DFT results

Formula, Symmetry, Method, Result
MnO, C2/m, DFT-LDA, unit cell volume 185.9 Å³; number of atoms in the cell 20
Co4PtNi2Al, R-3m, EAM (force field), volume of the unit cell (hexagonal axes) 283.1 Å³; number of formula units Z 3; volume per atom 11.80 Å³
In3Hg2CdSb3O3, No. 8, HSE06 hybrid DFT, volume of the unit cell (24 atoms) 736.0 Å³
LaSiTe3, P21/c, r2SCAN+rVV10, unit-cell volume (20 atoms) 643.6 Å³
TiHfNS, No. 186, r2SCAN+SOC, unit-cell volume (8 atoms) 106.6 Å³
Si2CSn, No. 42, DFT (PBEsol), unit cell volume 296.0 Å³; number of formula units Z 4
Cu3Zn4, No. 139, DFT (PBEsol), volume of the conventional unit cell (14 atoms) 176.1 Å³
CuAuSn, F-43m, r2SCAN meta-GGA, volume of the unit cell (12 atoms) 227.3 Å³
Al4AsSb3, P-4m2, PET-MAD-S 1.6 (machine-learned potential), cell volume (8 atoms) 222.5 Å³
Cs3Na3P2, P3m1, DFT (PBEsol), unit cell volume (8 atoms) 295.1 Å³
ZnLi2GeF6, No. 146, r2SCAN meta-GGA, "conventional cell volume (hexagonal axes, Z = 3) 331.8 Å³; volume per atom 11.06 Å³"
NiGeTeO6, P-31c, r2SCAN+U, conventional cell volume 190.6 Å³; number of atoms in the cell 18
CuRu3Y2, No. 166, BEEF-vdW, "unit-cell volume (hexagonal axes, Z = 3) 319.6 Å³"
Mo3W4N7, No. 187, CHGNet 0.3.0 (machine-learned potential), unit cell volume 144.9 Å³; number of atoms in the cell 14
BaGd2PdO5, P4/mbm, r2SCAN meta-GGA, unit cell volume 256.9 Å³; number of atoms in the cell 18
α-Ga5Fe6, -, r2SCAN meta-GGA, volume of the conventional unit cell (Z = 4) 579.0 Å³